First-principles data

Task: estimate the DFT-HSE06 result for S in place of Si at the interface of GaP on Si(001) (1.69×10¹⁴ per cm²).
Answer: energy relative to the main interface site (in place of Si, in the interior of Si) 0.34 eV and energy relative to the main interface site (in place of Si, in the second atomic layer of Si) 0.00 eV